Q: What does a learned potential, harmonic, at constant volume, on a structure that the potential relaxed and DFT didn't give for Ti2MoGe2 (P4/mbm, tetragonal) (element: Ge)?
A: The harmonic phonon heat capacity at 298 K calculated with a machine-learned potential is 113.5 J/(mol K).

Q: What does a learned potential, harmonic, at constant volume, on a structure that the potential relaxed and DFT didn't give for Ba2Cd3Al (Pmc21, orthorhombic)?
A: The harmonic phonon heat capacity at 298 K calculated with a machine-learned potential is 146.4 J/(mol K).

Task: estimate the a learned potential, harmonic, at constant volume, on a structure that the potential relaxed and DFT didn't result for KMnVO4 (I212121, orthorhombic).
Answer: harmonic phonon heat capacity at 298 K calculated with a machine-learned potential 135.1 J/(mol K)

Q: What does a learned potential, harmonic, at constant volume, on a structure that the potential relaxed and DFT didn't give for Na3YCu2Se4 (P21/m, monoclinic)?
A: The harmonic phonon heat capacity at 298 K calculated with a machine-learned potential is 239 J/(mol K).